Simulation summary

Compound, Space group, Case, Theory, Remark, Result
NaMgAs, P4/nmm, "(001) surface, ending in Na over As, from the bulk band edges", HSE06, -, VBM depth below vacuum 3.26 eV
monoclinic Sn2Ge3Se2Te3, #8, -, r²SCAN, -, conduction-band effective mass 0.17 m0
C8H10F3N3O3, P-1, -, r²SCAN+rVV10, -, K_0 14 GPa
Fm-3m NbN (100)/F-43m SiGe (110) interface, -, -, r²SCAN+rVV10, -, shortest film–substrate distance 2.62 angstrom; interface dipole Δ -2.08 eV
9R-BaSiO3, -, -, GW (G0W0@r²SCAN), -, calculated E_g (direct) 6.65 eV; quasiparticle renormalization factor Z at the VBM 0.80; quasiparticle weight at the conduction band minimum 0.84; calculated energy gap including spin-orbit interaction 6.37 eV; calculated spin-orbit-corrected direct band-gap energy 6.65 eV
rhombohedral MgHgS2, #160, under 4 GPa, r²SCAN, -, V/N 22.9 Å³/atom
monoclinic C6H10N8O12Sr, #15, -, r²SCAN+rVV10 shifted to the HSE06 gap, -, n_b(589 nm) 1.59; refractive index n for 589 nm light polarised at 42° to the c axis 1.99; principal refractive index at 589 nm (21° from a) 2.33
rhombohedral RhSn4S8, #166, -, r²SCAN, -, K_0 57 GPa
Y8InSb3Te4, R-3m, -, r²SCAN+rVV10, -, CIE L* 64; a* (CIELAB colour) -4; CIE b* -1; chroma (C*_ab) 4
P2_1/c GeS2 (001)/Fm-3m NaBr (110) interface, -, -, r²SCAN+rVV10, -, work per unit area to separate the interface into two free surfaces 0.18 J m-2; shortest film–substrate distance 2.94 angstrom; interface dipole Δ 0.02 eV
rhombohedral NaScS2, #166, CB electrons, r²SCAN + SOC, -, "S (900 K, doping 1e+18 cm⁻³) -731 uV/K; S (900 K, doping 1e+19 cm⁻³) -533 uV/K; S (900 K, doping 1e+20 cm⁻³) -337 uV/K; S (900 K, doping 1e+21 cm⁻³) -158 uV/K"
monoclinic Zn2TeSe, #8, "+2.4% biaxial strain parallel to (001), zero out-of-plane strain", PBEsol, doubtful, longest center-to-vertex distance in the Se coordination polyhedron 2.695 angstrom
(100) tetragonal Ag2ZnP2O7 surface, #136, "AgO2-terminated, with AgP2O2 beneath", r²SCAN, -, calculated surface electronic gap 1.98 eV
monoclinic Y6Si2SbTe3, #12, -, r²SCAN+rVV10, -, 46 component of the elastic stiffness tensor in Voigt notation -7.9 GPa
triclinic Na4AlGa3O8, #1, in the unit cell of Cu4AlGa3O8, G0W0+BSE, -, refractive index at 589 nm including excitonic effects 1.683
tetragonal La2Ni3RhGe4, #115, -, r²SCAN, -, on-site magnetic moment m_Rh 0.20 μ_B
monoclinic TlCrBr4, #15, -, r²SCAN+U+rVV10, -, net spin moment 0.50 Bohr magnetons per atom
GdB6 on β-Ga2O3(001), -, -, r²SCAN with HSE06 band edges, this method failed its lab check; 4f levels left out, electron injection barrier -0.10 eV; hole injection barrier 4.29 eV
tetragonal V7Au, #139, -, r²SCAN, -, V 3d projected DOS at the Fermi level (states/eV per V atom) 0.66; Au 5d projected DOS at the Fermi level (states/eV per Au atom) 0.13
monoclinic AsS2, #4, -, r²SCAN+D3(BJ), -, ΔH_f -0.19 eV/atom
monoclinic AuInS, #14, -, r²SCAN shifted to the HSE06 gap, -, calculated energy difference ΔE (absorption onset minus band gap) 0.13 eV; threshold energy for direct absorption of 10 per micrometer 1.87 eV; absorption coefficient at 589 nm from direct transitions 19 per μm; ideal solar conversion efficiency of a 0.5 micron thick PV cell without phonon-assisted absorption 28.2 %
rhombohedral RaCaSe2, #166, in the unit cell of RaPbSe2, r²SCAN, -, mean nearest-neighbour distance 3.194 angstrom; average distance from the Ca site to its 6 nearest neighbors 3.125 angstrom
cubic TiNiCo4, #216, -, PBEsol, -, lowest ω_opt(Γ) (< 0 if imaginary) 59.29 cm-1
diamond-cubic Ge, #227, Se_{Ge} center, r²SCAN with HSE06 band edges, further charges may be stable, emission FWHM at 300 K for hole capture in charge state 0 0.18 eV